First-principles data

| Compound | Space group | Case | Theory | Remark | Result |
|---|---|---|---|---|---|
| infinite-layer CaCuO₂ | - | germanium atom occupying a copper lattice site, 1 in 8 | DFT-r2SCAN | - | density of states within about 0.4 eV of the Fermi energy 0.128 states/eV per atom |
| CsY₂TlSe₄ | P6̄m2 | -0.5% uniaxial strain along [0001] | DFT-PBEsol | - | strain-induced change in total energy 0.146 meV/atom; σ (uniaxial, tension positive) -0.317 GPa |
| PbMn₂Cl₆ | P3̄1m | - | EV93 | - | magnetic moment 1.11 μ_B/atom |
| Cu₂TiSe₃ | C2/m | titanium-on-copper antisite, site 4i at 0.04 0 0.16 | r²SCAN with HSE06 band edges | further charges may be stable | zero-phonon transition energy for electron capture by the q = +2 defect 0.61 eV; lattice reorganization energy λ (e⁻ capture, initial q = +2) 0.12 eV; mean phonon energy ħω for electron capture at q = +2 21 meV; lower-bound Huang-Rhys factor for capture of an electron by the defect with charge +2 5.8; classical electron capture barrier for charge state +2 0.48 eV; vertical emission energy for radiative electron capture by the +2 state 0.49 eV |
| TlPm(SeO4)2 | C2/m | - | DFT-r2SCAN | - | average Bader volume per Tl atom 32.0 Å³; average Bader volume per Pm atom 16.6 Å³; average Bader volume per Se atom 8.6 Å³; average Bader volume per O atom 18.4 Å³ |
| ordered W₀.₅Mo₀.₅F₃ (011̄2) | R3̄ | terminated by 2 F, with 2 F and WMo beneath, from the bulk band edges | DFT-HSE06 | - | valence band maximum below the vacuum level 7.72 eV |
| Sc2Ge2O5 | P-3m1 | - | GW (G0W0@r²SCAN) | - | strong-absorption edge at α = 10 × 10⁴ cm⁻¹ 1.696 eV; 589 nm reflectivity 21.88 %; RI at 589 nm 2.667; Im(ñ) at 589 nm 0.458; RI at 193 nm 2.502; Im(ñ) at 193 nm 2.007 |
| ZrSHBr | R3m | two-dimensional (2D) nanosheet, 1 layer | PET-OMat-S+D3(BJ) (machine-learned potential) | - | cleavage energy 0.42 J m-2 |
| Ca₃MgN₂ | C2/m | - | r²SCAN+rVV10 | - | mean Bader effective charge QB of Ca 1.10 e; mean Bader effective charge QB of Mg 1.13 e; mean Bader effective charge QB of N -2.22 e |
| Ti8In | I4/mmm | - | DFT-r2SCAN | - | average Bader volume per Ti atom 16.4 Å³; average Bader volume per In atom 27.6 Å³ |
| ScSiTe₃ | P3̄1m | bromine atom occupying a tellurium lattice site | DFT-HSE06 | further charges may be stable | charge-state transition level (+/−) referenced to the VBM 1.10 eV; charge-state transition level (+/−) under the CBM 0.14 eV |
| Sr₂SnGe₂ | Cmmm | - | DFT-r2SCAN | - | mean atomic volume 28.2 A^3/atom |